Calculated properties

- Ba3ZrHf2O9 (P4/mmm): PET-OMat-S (machine-learned potential) cell volume (Z = 1) 224.2 Å³, volume per atom 14.95 Å³